Calculated properties

At the DFT (r2SCAN) level, Ca4LaPd2 [P21/m] shows an average atomic basin volume of calcium from Bader analysis of 20.0 Å^3, an average atomic basin volume of lanthanum from Bader analysis of 33.4 Å^3 and an average atomic basin volume of palladium from Bader analysis of 48.4 Å^3. According to DFT (r2SCAN), Zr₂Ti₄Co₃N₃ [C2/c] has a partial DOS of Zr 4d states at EF per eV and Zr atom of 0.56, a partial DOS of Ti 3d states at EF per eV and Ti atom of 0.53, a partial DOS of Co 3d states at EF per eV and Co atom of 0.58 and a partial DOS of N 2p states at EF per eV and N atom of 0.064. At the r2SCAN+rVV10 level, InSn₂Sb₃ [I4/mmm] shows a principal component of the electric field gradient at the indium site of 0.21 ×10²¹ V/m², a ηQ(In) of 0.00, a magnitude of CQ(In) of 3.89 MHz and a highest ν_NQR(In) of 0.648 MHz. At the hybrid DFT (HSE06) level, Zr₄Pt₄SnGeSi₂ [Pm] (-1.2% uniaxial strain along [001]) shows a computed direct band gap of 1.498 eV, a hole effective mass (harmonic mean over directions) of 0.414 m_0, a ΔE vs. the undeformed cell of 1.792 meV atom⁻¹ and a σ_uniaxial (tensile > 0) of -2.441 GPa. According to DFT (r2SCAN), Dy₅Au₂Sb [I4/mcm] has an ε′(633 nm) of -3.4 and an ε2 at 633 nm of 13. At the r2SCAN+rVV10 level, a-Hf-Nb-O (cation ratio Hf:Nb = 65:35) (remark: a learned potential made the glass) shows a harmonic specific heat at 100 K of 0.133 J/g·K, a harmonic specific heat at 150 K of 0.200 J/g·K, a harmonic specific heat at 200 K of 0.253 J/g·K, a harmonic specific heat at 250 K of 0.293 J/g·K, a harmonic specific heat at 300 K of 0.323 J/g·K and a harmonic specific heat at 400 K of 0.361 J/g·K. According to hybrid DFT (HSE06), Y2In2S [R-3m] has a lowest zone-center optical phonon frequency (negative if imaginary) of 46.23 1/cm. According to r2SCAN+rVV10, NaSrSb [P6₃/mmc] has a G of 24 GPa and an E-modulus of 57 GPa. According to optB88-vdW, CrP4 [Immm] (remark: doubtful: it includes the strain energy of another functional's geometry) has a ΔHf of 0.14 eV atom⁻¹. At the hybrid DFT (HSE06) level, valence-band holes in Tb₂O₂S (terbium oxysulfide) [P3̄m1] shows a 300 K Seebeck coefficient when doped to 1e+18 carriers per cubic centimeter of 613 μV K⁻¹, a 300 K Seebeck coefficient when doped to 1e+19 carriers per cubic centimeter of 415 μV K⁻¹, a 300 K Seebeck coefficient when doped to 1e+20 carriers per cubic centimeter of 221 μV K⁻¹ and a 300 K Seebeck coefficient when doped to 1e+21 carriers per cubic centimeter of 61 μV K⁻¹. At the r2SCAN+rVV10 level, BaBr₃ [P2₁/m] shows a CIELAB lightness L* of 68, a CIE a* of 0.00, a colour coordinate b* of 3 and a CIELAB chroma C* of 3. According to r2SCAN+rVV10, Ca3AlBi3 [Cmce] has a computed smallest direct band-gap energy Eg,dir of 0.51 eV and a computed band gap with SOC of 0.00 eV.